First-principles data

According to r²SCAN+rVV10 shifted to the HSE06 gap, the gold aluminum sulfide AuAlS₂ (Cmme) has an absorption threshold for vertical transitions at α = 1 μm⁻¹ of 3.31 eV, a calculated E_onset − Eg of 0.25 eV, an absorption threshold for vertical transitions at α = 10 μm⁻¹ of 3.68 eV, an α_dir(589 nm) of 0.00 per μm and a limiting efficiency of a 0.5-micrometre-thick solar cell based on the direct absorption spectrum of 2.1 %.
At the r²SCAN+rVV10 shifted to the HSE06 gap level, LaIBrF (R3m) shows an absorption threshold for vertical transitions at α = 1 μm⁻¹ of 4.05 eV, a calculated E_onset − Eg of 0.05 eV, an absorption threshold for vertical transitions at α = 10 μm⁻¹ of 4.46 eV, an α_dir(589 nm) of 0.00 per μm and a limiting efficiency of a 0.5-micrometre-thick solar cell based on the direct absorption spectrum of 0.0 %.
At the r²SCAN shifted to the HSE06 gap level, the rubidium thallium rhodium fluoride RbTl₂Rh₃F₁₂ (R3̄m) shows an absorption threshold for vertical transitions at α = 1 μm⁻¹ of 3.41 eV, a calculated E_onset − Eg of 0.17 eV, an absorption threshold for vertical transitions at α = 10 μm⁻¹ of 3.67 eV, an α_dir(589 nm) of 0.00 per μm and a limiting efficiency of a 0.5-micrometre-thick solar cell based on the direct absorption spectrum of 1.7 %.
According to r²SCAN+rVV10 shifted to the HSE06 gap, C10H13NO5 (P-1) has an absorption threshold for vertical transitions at α = 1 μm⁻¹ of 5.64 eV, a calculated E_onset − Eg of 0.20 eV, an absorption threshold for vertical transitions at α = 10 μm⁻¹ of 5.74 eV, an α_dir(589 nm) of 0.00 per μm and a limiting efficiency of a 0.5-micrometre-thick solar cell based on the direct absorption spectrum of 0.0 %.
According to r²SCAN shifted to the HSE06 gap, the cesium thallium fluoride Cs₃TlF₆ (I4/mmm) has an absorption threshold for vertical transitions at α = 1 μm⁻¹ of 5.91 eV, a calculated E_onset − Eg of 0.80 eV, an absorption threshold for vertical transitions at α = 10 μm⁻¹ of 6.54 eV, an α_dir(589 nm) of 0.00 per μm and a limiting efficiency of a 0.5-micrometre-thick solar cell based on the direct absorption spectrum of 0.0 %.
At the r²SCAN+rVV10 shifted to the HSE06 gap level, CuClF₂ (P1̄) shows an absorption threshold for vertical transitions at α = 1 μm⁻¹ of 3.54 eV, a calculated E_onset − Eg of 0.53 eV, an absorption threshold for vertical transitions at α = 10 μm⁻¹ of 3.90 eV, an α_dir(589 nm) of 0.00 per μm and a limiting efficiency of a 0.5-micrometre-thick solar cell based on the direct absorption spectrum of 2.3 %.
At the r²SCAN shifted to the HSE06 gap level, Sb₂O(SO₄)₂ (P4₁2₁2) shows an absorption threshold for vertical transitions at α = 1 μm⁻¹ of 5.83 eV, a calculated E_onset − Eg of 0.17 eV, an absorption threshold for vertical transitions at α = 10 μm⁻¹ of 5.89 eV, an α_dir(589 nm) of 0.00 per μm and a limiting efficiency of a 0.5-micrometre-thick solar cell based on the direct absorption spectrum of 0.0 %.
According to r²SCAN+rVV10 shifted to the HSE06 gap, the potassium silver bromide K₅AgBr₆ (C2/m) has an absorption threshold for vertical transitions at α = 1 μm⁻¹ of 5.22 eV, a calculated E_onset − Eg of 0.82 eV, an absorption threshold for vertical transitions at α = 10 μm⁻¹ of 5.88 eV, an α_dir(589 nm) of 0.00 per μm and a limiting efficiency of a 0.5-micrometre-thick solar cell based on the direct absorption spectrum of 0.0 %.
At the r²SCAN shifted to the HSE06 gap level, RbPO2F2 (Pnma) shows an absorption threshold for vertical transitions at α = 1 μm⁻¹ of 8.01 eV, a calculated E_onset − Eg of 0.71 eV, an absorption threshold for vertical transitions at α = 10 μm⁻¹ of 9.32 eV, an α_dir(589 nm) of 0.00 per μm and a limiting efficiency of a 0.5-micrometre-thick solar cell based on the direct absorption spectrum of 0.0 %.
According to r²SCAN shifted to the HSE06 gap, BaO2 (Pnma) has an absorption threshold for vertical transitions at α = 1 μm⁻¹ of 5.54 eV, a calculated E_onset − Eg of 0.42 eV, an absorption threshold for vertical transitions at α = 10 μm⁻¹ of 5.70 eV, an α_dir(589 nm) of 0.00 per μm and a limiting efficiency of a 0.5-micrometre-thick solar cell based on the direct absorption spectrum of 0.0 %.
According to r²SCAN shifted to the HSE06 gap, AgTaP₂O₆(P₂O₇) (P2₁2₁2₁) has an absorption threshold for vertical transitions at α = 1 μm⁻¹ of 3.74 eV, a calculated E_onset − Eg of 0.05 eV, an absorption threshold for vertical transitions at α = 10 μm⁻¹ of 5.92 eV, an α_dir(589 nm) of 0.00 per μm and a limiting efficiency of a 0.5-micrometre-thick solar cell based on the direct absorption spectrum of 0.4 %.
At the r²SCAN shifted to the HSE06 gap level, RbOsF8 (P4/nmm) shows an absorption threshold for vertical transitions at α = 1 μm⁻¹ of 2.89 eV, a calculated E_onset − Eg of 0.01 eV, an absorption threshold for vertical transitions at α = 10 μm⁻¹ of 4.67 eV, an α_dir(589 nm) of 0.00 per μm and a limiting efficiency of a 0.5-micrometre-thick solar cell based on the direct absorption spectrum of 1.2 %.